{"formula": "hexagonal Cs6CmS4", "sg": "P63mc, #186", "xc": "r2SCAN+rVV10", "minimum Cm–S interatomic distance [Å]": 2.64, "Cs–S nearest-neighbor distance [Å]": 3.49}
{"formula": "Ba3HfTiSnO9", "sg": "P3m1", "xc": "PBEsol", "remark": "without LO-TO splitting", "highest optical phonon frequency at Γ [cm-1]": 779}